[r²SCAN+rVV10 shifted to the HSE06 gap] RuLi2RbCl8 in P-1, no. 2: refractive index n (λ → ∞) = 2.40, electronic contribution to the dielectric constant = 5.77, real refractive index (589 nm) = 1.58, Δn (long-wavelength limit) = 0.474, birefringence at a wavelength of 589 nm = 0.666, absorption threshold for vertical transitions at α = 1 μm⁻¹ = 0.91 eV
[r²SCAN shifted to the HSE06 gap] Ba3CuTa2O9 in C2/m: refractive index n (λ → ∞) = 2.00, electronic contribution to the dielectric constant = 4.02, real refractive index (589 nm) = 2.04, Δn (long-wavelength limit) = 0.032, birefringence at a wavelength of 589 nm = 0.035, Abbe number (νd) = 39
[r²SCAN shifted to the HSE06 gap] UHo2O6 in Immm, no. 71: refractive index n (λ → ∞) = 2.27, electronic contribution to the dielectric constant = 5.17, real refractive index (589 nm) = 2.37, Δn (long-wavelength limit) = 0.055, birefringence at a wavelength of 589 nm = 0.060, Abbe number (νd) = 17
[r²SCAN+rVV10 shifted to the HSE06 gap] C12H13Cl3N4O in P-1: refractive index n (λ → ∞) = 1.84, electronic contribution to the dielectric constant = 3.40, real refractive index (589 nm) = 1.97, Δn (long-wavelength limit) = 0.538, birefringence at a wavelength of 589 nm = 0.768, absorption threshold for vertical transitions at α = 1 μm⁻¹ = 2.81 eV